{"formula": "Mg2WO5", "sg": "Cmcm", "xc": "DFT-r2SCAN", "calculated smallest direct gap [eV]": 3.196}
{"formula": "SrGe₂S₃", "sg": "P3̄m1, trigonal", "xc": "QSGW", "calculated smallest direct gap [eV]": 1.455}
{"formula": "ordered In₀.₂₅Ga₀.₇₅Sb", "sg": "P4̄3m, cubic", "experiment": "In0.25Ga0.75Sb (alloy, F-43m): band gap 0.5 eV (polycrystal, 300 K, electrical and optical)", "xc": "GW (G₀W₀@HSE06)", "calculated smallest direct gap [eV]": 0.654}
{"formula": "MoMg₃P₄", "sg": "Pmn2₁, orthorhombic", "case": "-1% uniaxial strain along [100]", "xc": "DFT-HSE06", "calculated smallest direct gap [eV]": 1.433, "energy relative to the unstrained cell [meV/atom]": 0.313, "uniaxial stress, positive in tension [GPa]": -0.423}